At the r2SCAN+rVV10 level, In(001) grown on TiSi(210) shows a work of separation of 1.46 J/m^2, a d_min (film–substrate) of 2.71 Å and a work function of the film minus that of the substrate of -0.479 eV.
At the HSE06 hybrid DFT level, NpAl3 (Pm-3m) (+4.5% uniaxial strain along [110], other dimensions held) (remark: not the ground state; doubtful) shows a lowest q = 0 optical phonon frequency ν_opt (minus sign if imaginary) of 143.1 cm⁻¹.
At the r2SCAN+U level, xanthiosite (Ni₃As₂O₈) (P2₁/c) shows a convex hull distance ΔE_hull of 0.0 meV atom⁻¹ and a mass per unit volume of 5.35 g/cm³. As measured, Ni3As2O8 (P21/c) has a density of 5.2 g/cm³ (xanthiosite).
According to r2SCAN meta-GGA, Sn₂Pb₃SeTe₄ (I4mm) (pressurized to 3 GPa) has a unit-cell parameter a of 4.442 Å, a lattice constant c of 31.37 Å, a mass per unit volume of 7.771 g/cm³, a ⟨d_NN⟩ of 3.089 Å, a shortest bond length from Pb to its first coordination sphere of 3.081 Å and a longest Pb–neighbour distance in the first coordination sphere of 3.242 Å.
At the phonons at Γ and the response to a field (r2SCAN) level, AlGaCu₂Te₂S₂ (C2) shows a DC dielectric constant specified in the AMSET settings of 10.8 and a polar phonon effective energy ħω_eff of 36 meV.
According to r2SCAN+rVV10, C₂₈H₃₄CdN₆O₁₀ (P1̄) has a n(C 2p) per atom summed over filled states of 2.7, an occupied C 2p band center relative to the valence band maximum of -4.68 eV, a n(O 2p) per atom summed over filled states of 4.9 and an occupied O 2p band center relative to the valence band maximum of -3.02 eV.
At the r2SCAN meta-GGA level, Sc6Ni5Zn (Cmmm) shows an elastic stiffness constant C44 of 49.9 GPa, an elastic stiffness constant C55 of 49.2 GPa and an elastic stiffness constant C66 of 44.1 GPa.
According to r2SCAN meta-GGA, BaGeTeO₆ (P6̄c2) has a static k value of 9.0.